DFT results

r²SCAN run on tetragonal Co4Ti4Ge7 (space group I4/mmm) finished: unit cell volume (Z = 4) = 823.8 Å³
r²SCAN run on HgZn3Se2Te2 (space group Pm) finished: unit cell volume (8 atoms) = 217.8 Å³
GGA-PBEsol run on tetragonal Rh4VTa3 (space group I4/mmm) finished: unit cell volume = 237.9 Å³, number of formula units Z = 2
LAK run on tetragonal LiOH (lithium hydroxide) (space group P4/nmm) finished: unit cell volume (6 atoms) = 52.44 Å³, volume per atom = 8.740 Å³
r²SCAN run on monoclinic Hg2Ag2GeO5 (space group C2) finished: unit cell volume (Z = 2) = 305.6 Å³, volume per atom = 15.28 Å³
GGA-PBE run on rock-salt vanadium mononitride (space group Fm-3m) finished: unit cell volume (Z = 4) = 70.44 Å³, volume per atom = 8.805 Å³
r²SCAN run on Al2CO (space group Pmc21) finished: unit cell volume (8 atoms) = 88.64 Å³, volume per atom = 11.08 Å³
r²SCAN run on triclinic TaIn2O5 (space group P-1) finished: unit cell volume = 427.8 Å³, number of atoms in the cell = 32, volume per atom = 13.37 Å³